[r2SCAN meta-GGA] CaY2SnC (space group P4/mmm): elastic modulus c11 = 178 GPa, elastic modulus c12 = 34.2 GPa, elastic modulus c13 = 25.1 GPa, elastic modulus c33 = 152 GPa, elastic modulus c44 = 56.8 GPa, elastic modulus c66 = 68.9 GPa